DFT results

Task: estimate the r2SCAN result for orthorhombic CuInGa [Pmmm].
Answer: width of the photon-energy range with hyperbolic dispersion 0.00 eV and interband ε2 averaged over 800–2500 nm 39

Q: What does r²SCAN+rVV10 give for rhombohedral Mg3In2S6 [R3]?
A: The in-plane (ab) hole effective mass is 5.9 m_0 and the m*h,∥c is 0.75 m_0.

Task: estimate the r2SCAN result for rhombohedral MgPdF6 [R-3].
Answer: percent change in lattice parameter a per 1% change in volume 0.50 and percent change in lattice parameter c per 1% change in volume -0.01

Q: What does r2SCAN give for non-crystalline zirconium lanthanum magnesium hafnium oxynitride (Zr0.34La0.31Mg0.24Hf0.11O1.332N0.182) (remark: a learned potential made the glass)?
A: The static relative permittivity is 21.751.

Q: What does r2SCAN give for Mn2Co3Al [Cmmm]?
A: The shear modulus G is 124 GPa, the E is 308 GPa, the Poisson's ratio (μ) is 0.24, the crystal density is 7.62 g cm⁻³, the modulus of hydrostatic compression is 196 GPa and the AU is 0.69.

Q: What does Boltzmann equation in r²SCAN, with Y's mass set to 45 give for tetragonal Y2Sc2Ga2O [I4/mmm] (temperature: 300, mass of: Y, mass: 45.0) (remark: without scattering by electrons; metallic, and in good metals electrons carry most of the heat; the lattice part leaves out scattering by electrons, so may be too high)?
A: The phonon thermal conductivity along the b axis at room temperature from r²SCAN Boltzmann transport calculations with the mass of one atomic species modified is 12.84 W/(m K) and the c-axis lattice thermal conductivity at room temperature from the Boltzmann transport equation in r2SCAN with the atomic mass of one element altered is 4.76 W/(m K).

Q: What does SevenNet-l3i5 (machine-learned potential) give for rhombohedral CoNi4 [R-3m]?
A: The single-crystal elastic constant C44 is 81.76 GPa, the Poisson's ratio (Voigt–Reuss–Hill average) is 0.319, the longitudinal wave speed cL in a polycrystal is 6.205 km/s, the speed of sound (shear waves, polycrystal) is 3.199 km/s and the Debye temperature from elastic constants is 482.7 K.

Task: estimate the r2SCAN result for orthorhombic Sc6IrPt5 [Cmmm].
Answer: bulk resistivity times mean free path along the axis where the product is largest 9.05 ×10⁻¹⁶ Ω m²